{"compound": "AlSc2Zn3", "space_group": "No. 69", "method": "r²SCAN", "ħω_p [eV]": 4.85, "RMS Fermi velocity [×10⁵ m/s]": 5.48, "ρλ [×10⁻¹⁶ Ω m²]": 12.1, "lowest free-carrier plasma energy [eV]": 4.10, "maximum plasma energy ħω_p [eV]": 5.98, "best-axis ρλ [×10⁻¹⁶ Ω m²]": 8.76}
{"compound": "MgSc5Se8", "space_group": "No. 216", "method": "r2SCAN+rVV10", "ħω_p [eV]": 1.89, "RMS Fermi velocity [×10⁵ m/s]": 2.93, "ρλ [×10⁻¹⁶ Ω m²]": 41.0}
{"compound": "CoFeNiTi", "space_group": "No. 47", "method": "r²SCAN", "ħω_p [eV]": 4.18, "RMS Fermi velocity [×10⁵ m/s]": 3.91, "ρλ [×10⁻¹⁶ Ω m²]": 12.3, "lowest free-carrier plasma energy [eV]": 4.00, "maximum plasma energy ħω_p [eV]": 4.35, "best-axis ρλ [×10⁻¹⁶ Ω m²]": 11.1}
{"compound": "Ba2Zn4In3Ga", "space_group": "P-4m2", "method": "r²SCAN", "ħω_p [eV]": 5.13, "RMS Fermi velocity [×10⁵ m/s]": 7.79, "ρλ [×10⁻¹⁶ Ω m²]": 15.0, "lowest free-carrier plasma energy [eV]": 4.40, "maximum plasma energy ħω_p [eV]": 5.45, "best-axis ρλ [×10⁻¹⁶ Ω m²]": 13.1}
{"compound": "HfRhSi2", "space_group": "Pnma", "method": "r²SCAN", "ħω_p [eV]": 2.88, "RMS Fermi velocity [×10⁵ m/s]": 3.38, "ρλ [×10⁻¹⁶ Ω m²]": 21.9, "lowest free-carrier plasma energy [eV]": 1.82, "maximum plasma energy ħω_p [eV]": 3.90, "best-axis ρλ [×10⁻¹⁶ Ω m²]": 12.8}
{"compound": "La2Ru", "space_group": "No. 12", "method": "r2SCAN+rVV10", "ħω_p [eV]": 2.53, "RMS Fermi velocity [×10⁵ m/s]": 3.41, "ρλ [×10⁻¹⁶ Ω m²]": 28.1, "lowest free-carrier plasma energy [eV]": 2.08, "maximum plasma energy ħω_p [eV]": 2.91, "best-axis ρλ [×10⁻¹⁶ Ω m²]": 21.8}
{"compound": "Au2Mg5Pd", "space_group": "No. 55", "method": "r²SCAN", "ħω_p [eV]": 6.41, "RMS Fermi velocity [×10⁵ m/s]": 9.28, "ρλ [×10⁻¹⁶ Ω m²]": 11.7, "lowest free-carrier plasma energy [eV]": 6.20, "maximum plasma energy ħω_p [eV]": 6.62, "best-axis ρλ [×10⁻¹⁶ Ω m²]": 11.4}
{"compound": "Ga2Zn17", "space_group": "No. 166", "method": "r²SCAN", "ħω_p [eV]": 5.91, "RMS Fermi velocity [×10⁵ m/s]": 8.89, "ρλ [×10⁻¹⁶ Ω m²]": 13.3, "lowest free-carrier plasma energy [eV]": 5.81, "maximum plasma energy ħω_p [eV]": 5.96, "best-axis ρλ [×10⁻¹⁶ Ω m²]": 13.1}
{"compound": "BCuNi3Sc", "space_group": "No. 191", "method": "r²SCAN", "ħω_p [eV]": 4.48, "RMS Fermi velocity [×10⁵ m/s]": 4.44, "ρλ [×10⁻¹⁶ Ω m²]": 11.9, "lowest free-carrier plasma energy [eV]": 3.73, "maximum plasma energy ħω_p [eV]": 5.69, "best-axis ρλ [×10⁻¹⁶ Ω m²]": 8.49}
{"compound": "Ag3SbTe4", "space_group": "Pmn21", "method": "r2SCAN+rVV10", "ħω_p [eV]": 0.29, "RMS Fermi velocity [×10⁵ m/s]": 2.19, "lowest free-carrier plasma energy [eV]": 0.24, "maximum plasma energy ħω_p [eV]": 0.38, "best-axis ρλ [×10⁻¹⁶ Ω m²]": 848}
{"compound": "B2CuRh5Sc2", "space_group": "No. 127", "method": "r²SCAN", "ħω_p [eV]": 3.13, "RMS Fermi velocity [×10⁵ m/s]": 3.08, "ρλ [×10⁻¹⁶ Ω m²]": 17.4, "lowest free-carrier plasma energy [eV]": 2.41, "maximum plasma energy ħω_p [eV]": 4.23, "best-axis ρλ [×10⁻¹⁶ Ω m²]": 8.94}
{"compound": "FeMnNi14", "space_group": "No. 123", "method": "r²SCAN", "ħω_p [eV]": 5.69, "RMS Fermi velocity [×10⁵ m/s]": 3.43, "ρλ [×10⁻¹⁶ Ω m²]": 8.22, "lowest free-carrier plasma energy [eV]": 5.64, "maximum plasma energy ħω_p [eV]": 5.72, "best-axis ρλ [×10⁻¹⁶ Ω m²]": 8.08}
{"compound": "ScHf2P3", "space_group": "Pnma", "method": "r²SCAN", "ħω_p [eV]": 5.24, "RMS Fermi velocity [×10⁵ m/s]": 7.43, "ρλ [×10⁻¹⁶ Ω m²]": 14.1, "lowest free-carrier plasma energy [eV]": 4.73, "maximum plasma energy ħω_p [eV]": 5.80, "best-axis ρλ [×10⁻¹⁶ Ω m²]": 11.6}
{"compound": "Nb2Ga3", "space_group": "P4/m", "method": "r²SCAN", "ħω_p [eV]": 3.24, "RMS Fermi velocity [×10⁵ m/s]": 3.63, "ρλ [×10⁻¹⁶ Ω m²]": 18.3, "lowest free-carrier plasma energy [eV]": 3.17, "maximum plasma energy ħω_p [eV]": 3.39, "best-axis ρλ [×10⁻¹⁶ Ω m²]": 16.3}
{"compound": "Mo2CoPt", "space_group": "Pmmm", "method": "r²SCAN", "ħω_p [eV]": 4.73, "RMS Fermi velocity [×10⁵ m/s]": 5.23, "ρλ [×10⁻¹⁶ Ω m²]": 12.9, "lowest free-carrier plasma energy [eV]": 3.45, "maximum plasma energy ħω_p [eV]": 6.01, "best-axis ρλ [×10⁻¹⁶ Ω m²]": 8.83}
{"compound": "Hg2STe", "space_group": "No. 160", "method": "r2SCAN+rVV10", "ħω_p [eV]": 0.38, "RMS Fermi velocity [×10⁵ m/s]": 1.97, "ρλ [×10⁻¹⁶ Ω m²]": 778, "lowest free-carrier plasma energy [eV]": 0.28, "maximum plasma energy ħω_p [eV]": 0.42, "best-axis ρλ [×10⁻¹⁶ Ω m²]": 617}